{"formula": "Li3OI", "sg": "Pm-3m", "xc": "DFT-PBEsol", "hole mass (harmonic mean over directions) [m_e]": 0.892, "shear modulus (Hill average) [GPa]": 34.62, "Young's modulus (Hill average) [GPa]": 83.83, "elastic constant C11 [GPa]": 79.15, "elastic constant C12 [GPa]": 32.89}
{"formula": "Ca2ScIO6", "sg": "R3", "xc": "LAK", "hole mass (harmonic mean over directions) [m_e]": 0.974}
{"formula": "Sr5MgO6", "sg": "C2/m", "xc": "DFT-r2SCAN", "remark": "doubtful", "hole mass (harmonic mean over directions) [m_e]": 0.925}
{"formula": "C6H16O4P2", "sg": "P-1", "case": "at 2 GPa", "xc": "rVV10", "remark": "doubtful", "hole mass (harmonic mean over directions) [m_e]": 1.476}
{"formula": "SrAgRhH6", "sg": "F-43m", "xc": "LMBJ", "hole mass (harmonic mean over directions) [m_e]": 1.579}
{"formula": "Ca3Tl3Se2SCl3", "sg": "Cm", "xc": "rVV10", "hole mass (harmonic mean over directions) [m_e]": 0.676, "shear modulus (Hill average) [GPa]": 12.35, "Young's modulus (Hill average) [GPa]": 32.10, "highest zone-centre vibration of the computed cell [cm⁻¹]": 234.2, "energy of mixing from CaTlSeCl and CaTlSCl in the R3m structure [meV/atom]": -0.090, "Poisson's ratio (Hill average)": 0.299}
{"formula": "BaGa2P2O7", "sg": "R32", "case": "keeping the BaGa2B2O7 lattice", "xc": "N12", "remark": "doubtful: a control may not isolate what it is meant to, or may not be quite as described", "hole mass (harmonic mean over directions) [m_e]": 1.955}
{"formula": "CaAl2ZrO6", "sg": "R3", "xc": "DFT-PBEsol", "hole mass (harmonic mean over directions) [m_e]": 1.794, "shear modulus (Hill average) [GPa]": 96.06, "Young's modulus (Hill average) [GPa]": 241.6, "elastic constant C11 [GPa]": 359.7, "elastic constant C12 [GPa]": 159.0}
{"formula": "RbLiCuAs", "sg": "P21/m", "case": "+1% biaxial strain parallel to (001)", "xc": "GLLB-SC", "hole mass (harmonic mean over directions) [m_e]": 1.442}
{"formula": "Cu2TiSe2Te", "sg": "Imm2", "case": "-1.5% biaxial strain parallel to (001)", "xc": "DFT (LDA)", "remark": "doubtful", "hole mass (harmonic mean over directions) [m_e]": 0.545}
{"formula": "Be2Zn3S4Te", "sg": "R3m", "xc": "WC", "hole mass (harmonic mean over directions) [m_e]": 0.356}
{"formula": "NaScTi2O6", "sg": "R3", "xc": "TASK", "remark": "doubtful", "hole mass (harmonic mean over directions) [m_e]": 2.810}